Computed values

| formula | space group | functional | result |
|---|---|---|---|
| Al3CrMo2Ge3 | Fdd2 | r²SCAN | shear modulus 103 GPa; E-modulus 251 GPa |
| Zn2Zr6Hf | P-1 | r²SCAN | shear modulus 29.4 GPa; E-modulus 79.9 GPa; negative ratio of transverse to axial strain 0.36; crystal density 7.57 g/cm^3; hydrostatic bulk modulus 95.0 GPa; universal anisotropy index A^U 3.4 |
| CrNiCsF6 | Imma | r²SCAN+U | shear modulus 35 GPa; E-modulus 89 GPa |
| Y5Mo2O12 | C2/m | r²SCAN | shear modulus 78 GPa; E-modulus 203 GPa |